Computed values

We ran DFT (r2SCAN) on magnesium cyanamide (space group R-3m) (biaxial ε_∥ = +2%, (0001) plane) and found that its theoretical smallest direct gap is 5.017 eV.
We ran HSE06 + spin-orbit coupling on the junction between Al0.75Ga0.25As0.4375P0.5625 and Ga0.75In0.25P (substrate: GaAs(110)) and found that its electron barrier from the first layer into the second is 0.112 eV, its hole barrier from the first layer into the second is -0.195 eV, its theoretical first layer's gap is 1.982 eV and its theoretical second layer's gap is 1.899 eV.
When ThRb2Cl8 (space group C2/m) is calculated with r²SCAN+rVV10, the gap slope with pressure is -297 meV/GPa, the theoretical gap slope with log volume is 1.33 eV, the theoretical least direct gap slope with log volume is 1.33 eV and the hydrostatic bulk modulus is 4.5 GPa.
When Zn4PdY5 (space group P4/mmm) is calculated with DFT (r2SCAN), the permittivity at 633 nm (ε1) is -0.65 and the permittivity at 633 nm (ε2) is 14.